Simulation summary

Heusler Ni$_{2}$ZrSn
functional: r²SCAN
unit cell volume (Z = 4): 245.8 Å³
volume per atom: 15.36 Å³

tetragonal Tl$_{2}$NbO$_{3}$F (I4mm, tetragonal)
functional: SevenNet-0 (machine-learned potential)
unit cell volume (14 atoms): 250.2 Å³

hexagonal LuLaRu$_{6}$Si$_{4}$ (P6/mmm, hexagonal)
functional: PET-OMAD-S (machine-learned potential)
unit cell volume: 190.8 Å³
number of atoms in the cell: 12

tetragonal RbCuCl$_{2}$ (P4/nmm, tetragonal)
functional: r²SCAN
unit cell volume (Z = 2): 203.3 Å³
volume per atom: 25.41 Å³

tetragonal WAl (P4/nmm, tetragonal)
functional: AM05
unit cell volume: 60.30 Å³
number of atoms in the cell: 4
volume per atom: 15.07 Å³

tetragonal ordered NaCdAs$_{0.5}$P$_{0.5}$ (P$\bar{4}$m2, tetragonal)
functional: GGA-PBEsol
unit cell volume: 132.3 Å³
number of atoms in the cell: 6

tetragonal K$_{2}$MnI$_{5}$Cl (I4mm, tetragonal)
functional: r²SCAN
unit cell volume: 673.0 Å³
number of formula units Z: 2
volume per atom: 37.39 Å³

monoclinic Mn$_{2}$CrS$_{3}$ (C2/c, monoclinic)
functional: HSE06
unit cell volume: 418.1 Å³
number of atoms in the cell: 24

tetragonal HfTaN (P4/nmm, tetragonal)
functional: r²SCAN
unit cell volume (Z = 2): 84.42 Å³

trigonal InGaAs$_{2}$ (P3m1, trigonal)
functional: mBEEF
unit cell volume: 103.4 Å³
number of formula units Z: 1

monoclinic In$_{3}$GaSe$_{4}$ (Pm, monoclinic)
functional: PET-OMat-S+D3(BJ) (machine-learned potential)
unit cell volume: 224.1 Å³
number of formula units Z: 1

strontiofluorite (SrF$_{2}$)
functional: r²SCAN
unit cell volume (Z = 4): 194.8 Å³

elpasolite-type Rb$_{2}$NaAlF$_{6}$
functional: GGA-PBE
unit cell volume (Z = 4): 604.0 Å³

Mg3Hg12FeSe16 (I-43m)
functional: r2SCAN+rVV10
unit cell volume (Z = 2): 1789 Å³
volume per atom: 27.96 Å³

PtBi2 (C2/m)
functional: SevenNet-l3i5 (machine-learned potential)
unit cell volume (Z = 4): 319.1 Å³
volume per atom: 26.59 Å³

monoclinic Cs$_{2}$SnP$_{2}$Se$_{6}$ (P2$_{1}$/c, monoclinic)
functional: GGA-PBE
unit cell volume (Z = 4): 1587 Å³
volume per atom: 36.07 Å³

cubic AlPd$_{3}$ (Pm$\bar{3}$m, cubic)
functional: r2SCAN+D3(BJ)
unit cell volume (Z = 1): 57.05 Å³
volume per atom: 14.26 Å³

monoclinic ordered Ag$_{2}$Si$_{0.5}$Ge$_{0.5}$Te$_{3}$ (Cm, monoclinic)
functional: PET-OMat-S (machine-learned potential)
unit cell volume: 763.1 Å³
number of atoms in the cell: 24

rhombohedral InSiS (R3m, rhombohedral)
functional: r2SCAN+rVV10
unit cell volume (hexagonal axes, Z = 6): 451.3 Å³
volume per atom: 25.07 Å³

tetragonal LiFeF$_{4}$ (I4$_{1}$/amd, tetragonal)
functional: SevenNet-0 (machine-learned potential)
remark: not the ground state
unit cell volume (24 atoms): 277.2 Å³

BaSrHfZrO6 (R-3m)
functional: PET-MAD-S 1.6 (machine-learned potential)
unit cell volume (hexagonal axes, 60 atoms): 864.3 Å³
volume per atom: 14.40 Å³

cubic MgMo$_{2}$O$_{7}$ (Pa$\bar{3}$, cubic)
functional: r²SCAN
unit cell volume (Z = 4): 712.8 Å³
volume per atom: 17.82 Å³

Gd3Fe11Si4 (P6/mmm)
functional: PBE+U
unit cell volume: 260.8 Å³
number of atoms in the cell: 18

trigonal RaBa$_{3}$Nb$_{2}$O$_{9}$ (P321, trigonal)
functional: r²SCAN
unit cell volume (15 atoms): 256.4 Å³

rhombohedral Hg$_{4}$SnS$_{4}$Te (R3m, rhombohedral)
functional: rev-vdW-DF2
unit cell volume (hexagonal axes): 710.6 Å³
number of atoms in the cell: 30

K2PdNiH6 (P-3m1)
functional: PET-OMat-S (machine-learned potential)
unit cell volume: 140.2 Å³
number of formula units Z: 1
volume per atom: 14.02 Å³

orthorhombic SrIrIn$_{2}$Ga$_{2}$ (Pmma, orthorhombic)
functional: GGA-PBEsol
unit cell volume (12 atoms): 253.9 Å³
volume per atom: 21.16 Å³

tetragonal Pb$_{2}$MgF$_{6}$ (I4/mmm, tetragonal)
functional: HSE06
unit cell volume (Z = 2): 247.3 Å³

Ga3Nb3N8 (P-6)
functional: SevenNet-l3i5 (machine-learned potential)
unit cell volume: 210.4 Å³
number of formula units Z: 1

monoclinic KRbMg$_{3}$GeP$_{4}$ (P2, monoclinic)
functional: GGA-PBEsol
unit cell volume (10 atoms): 245.9 Å³
volume per atom: 24.59 Å³

cubic NaCaSb (F$\bar{4}$3m, cubic)
functional: HSE06
unit cell volume: 401.1 Å³
number of formula units Z: 4

monoclinic SbB$_{3}$O$_{6}$ (C2, monoclinic)
functional: r2SCAN+rVV10
unit cell volume: 213.6 Å³
number of formula units Z: 2
volume per atom: 10.68 Å³